First-principles data

Within MACE-MPA-0 (machine-learned potential), inverse Heusler CoMn2Si is found to have a bulk modulus of 171 GPa.
Within r2SCAN, As4CaCu8 (I4/m) is found to have a bulk modulus of 86 GPa.
indium monoarsenide (InAs) was studied in r²SCAN+rVV10, where its bulk modulus equals 60 GPa. Experimentally, InAs (F-43m) has a bulk modulus of 57.2 GPa.
InPt7 (Fm-3m) was studied in HSE06, where its bulk modulus equals 246 GPa.
AlCuFeO4 (P21) was studied in r²SCAN+U, where its bulk modulus equals 200 GPa.
Within MACE-MPA-0 (machine-learned potential), FePd3Cu (Cmcm) is found to have a bulk modulus of 162 GPa.
YHBrI (R3m) was studied in rVV10, where its bulk modulus equals 30 GPa.
Within r2SCAN, tantalum disulphide (TaS2) (P63/mmc) is found to have a bulk modulus of 40 GPa.
ordered AlP0.8As0.2 (I-4) was studied in PBEsol, where its bulk modulus equals 84 GPa.
Within PBEsol, ordered Ba0.5Sr0.5Pb2Te3 (C2/m) is found to have a bulk modulus of 40 GPa.
InSeTe2 (P21/m) was studied in r²SCAN+rVV10, where its bulk modulus equals 36 GPa.
Within r2SCAN, CuMnS2 (Cm) is found to have a bulk modulus of 84 GPa.
ordered NaMg0.5Zn0.5As (P-4m2) was studied in PBEsol, where its bulk modulus equals 44 GPa.
Within r2SCAN, Nb2Mn3Fe (C2) is found to have a bulk modulus of 127 GPa.
Within r2SCAN, CrCuO3SSr2 (P4/nmm) is found to have a bulk modulus of 104 GPa.
Within rVV10, rock-salt yttrium monoantimonide is found to have a bulk modulus of 60 GPa. In the lab, it shows a bulk modulus of 58 GPa.